Calculated properties

Within PBEsol, GePbC (space group P3m1) is found to have a conventional cell volume of 116.4 Å³ and a number of formula units Z of 2.
Within LDA, Co2NiSi3P6 (space group C2, no. 5) is found to have a unit cell volume of 386.7 Å³ and a number of formula units Z of 2.
the yttrium indium tantalum oxide Y2InTaO7 (space group Ama2, no. 40) was studied in r²SCAN, where its volume of the conventional unit cell equals 568.5 Å³ and its number of atoms in the cell equals 44.
Within rVV10, C5H10CdN4O4S2 (space group P212121, no. 19) is found to have a unit cell volume of 1144 Å³ and a number of atoms in the cell of 104.
Within r²SCAN+SOC, the Ti-Zr-Ag compound TiZrAg (space group I4mm, no. 107) is found to have a volume of the unit cell of 114.8 Å³ and a number of atoms in the cell of 6.
hafnium diselenide (space group Fm-3m, no. 225) was studied in PBE, where its unit-cell volume (Z = 4) equals 285.3 Å³ and its volume per atom equals 23.78 Å³.
MgVGe (space group P4/nmm) was studied in HSE06, where its cell volume equals 99.09 Å³ and its number of formula units Z equals 2.
Ta3As4 (space group I4/mmm) was studied in r²SCAN, where its unit-cell volume (14 atoms) equals 238.1 Å³ and its volume per atom equals 17.01 Å³.
NiCo2Ir2ZnGa2 (space group P4mm, no. 99) was studied in MACE-MPA-0 (machine-learned potential), where its unit cell volume equals 102.3 Å³ and its number of atoms in the cell equals 8.
the titanium carbide Ti4C (space group I41/amd, no. 141) was studied in r²SCAN, where its unit cell volume equals 286.7 Å³ and its number of atoms in the cell equals 20.
the cesium titanium iodide CsTiI3 (space group C2/m, no. 12) was studied in r²SCAN+U, where its unit-cell volume (Z = 4) equals 843.6 Å³.
Within r²SCAN, the Pd-In-Sn compound Pd6InSn7 (space group Cm, no. 8) is found to have a volume of the unit cell of 591.4 Å³ and a number of formula units Z of 2.
Within r²SCAN, CaGdTiNbO7 (space group Imma, no. 74) is found to have a unit cell volume (Z = 4) of 544.7 Å³.
Within PET-MAD-S 1.6 (machine-learned potential), the cadmium zinc silicide CdZnSi (space group P-6m2, no. 187) is found to have a volume of the unit cell of 169.2 Å³, a number of atoms in the cell of 9 and a volume per atom of 18.80 Å³.
Within r²SCAN, the lithium manganese aluminum arsenide LiMnAlAs2 (space group P-4m2, no. 115) is found to have a cell volume (Z = 1) of 105.9 Å³.
Within r²SCAN, hafnium monoboride (space group Cmcm, no. 63) is found to have a unit cell volume of 103.2 Å³ and a number of atoms in the cell of 8.